Calculated properties

TiPtGa (space group P63/mmc) by DFT-PBE -> V/N 15.5 Å3/atom
AlCaLi₂ (space group Fm3̄m, cubic) by DFT-PBE -> density ρ 1.60 g/cm³, energy relative to competing phases 21 meV/atom, cohesion energy 2.26 eV per atom, electronic DOS g(E_F) 0.77 per eV per atom